Computed values

Calculations on Y2Ge2O7 in P43212 with DFT (r2SCAN) yield a formation enthalpy of -2.8 eV/atom. With DFT (r2SCAN), we obtain for KVWO<sub>6</sub> in P2<sub>1</sub>2<sub>1</sub>2<sub>1</sub> a formation enthalpy of -2.4 eV/atom. Calculations on TlGeTa<sub>2</sub>Te<sub>2</sub> in P6<sub>3</sub>/mmc with r2SCAN+rVV10 yield a formation enthalpy of -0.2 eV/atom. With DFT (r2SCAN), we obtain for Zr<sub>3</sub>Zn<sub>4</sub>Se in I4/mcm a formation enthalpy of -0.6 eV/atom. With DFT (r2SCAN), we obtain for MgCdSn<sub>2</sub>As<sub>4</sub> in I-4 a formation enthalpy of -0.3 eV/atom. Calculations on Li2ScMgSnSb in P3m1 with hybrid DFT (HSE06) yield a formation enthalpy of -0.6 eV/atom. With r2SCAN+U+rVV10, we obtain for Tl<sub>2</sub>MnSnCl<sub>6</sub> in R-3 a formation enthalpy of -1.3 eV/atom. Calculations on Ag<sub>2</sub>HgSnS<sub>2</sub>Se<sub>2</sub> in Cm with PET-OMat-S (machine-learned potential) yield a formation enthalpy of -0.2 eV/atom.